First-principles data

Q: What does r²SCAN give for Pd<sub>2</sub>Ag(101) (I4/mmm, no. 139)?
A: The vacuum work function is 4.75 eV.